Calculated properties

At the r²SCAN level, InGaPAs (P2221) shows a conventional cell volume (8 atoms) of 193.3 Å³ and a volume per atom of 24.16 Å³. According to r²SCANh, FeGa7Al24N32 (Cm) has a conventional cell volume (128 atoms) of 1356 Å³. At the PET-OMat-S (machine-learned potential) level, monoclinic Zr2CoGe (P21/m, no. 11) shows a conventional cell volume (Z = 2) of 143.4 Å³. According to HSE, AlB2-type YB2 (P6/mmm, no. 191) has a conventional cell volume (Z = 1) of 36.04 Å³. According to r²SCAN, tetragonal LiAg2F4 (I-42m, no. 121) has a conventional cell volume of 199.1 Å³ and a number of formula units Z of 2. According to HSEsol, monoclinic Pb31Se32S (C2/m, no. 12) has a conventional cell volume (Z = 2) of 3613 Å³. According to PET-MAD-S 1.6+D3(BJ) (machine-learned potential), orthorhombic HfZr2TiO8 (Cmm2, no. 35) has a conventional cell volume of 289.6 Å³ and a number of formula units Z of 2. At the MACE-MPA-0 (machine-learned potential) level, Ag2H6SeSO10 (P1) shows a conventional cell volume of 253.1 Å³ and a number of atoms in the cell of 20. At the PET-OMAD-S+D3(BJ) (machine-learned potential) level, monoclinic SBr3 (Cm, no. 8) shows a conventional cell volume of 419.9 Å³, a number of formula units Z of 4 and a volume per atom of 26.25 Å³. At the rev-vdW-DF2 level, hexagonal PbCdSe2 (P-6m2, no. 187) shows a conventional cell volume of 278.9 Å³, a number of formula units Z of 2 and a volume per atom of 34.86 Å³. At the r²SCAN level, cubic RuSi15C16 (I-43m, no. 217) shows a conventional cell volume of 672.0 Å³ and a number of formula units Z of 2. According to GGA-PBE, monoclinic LiYTe2 (P21/m, no. 11) has a conventional cell volume of 247.4 Å³ and a number of atoms in the cell of 8.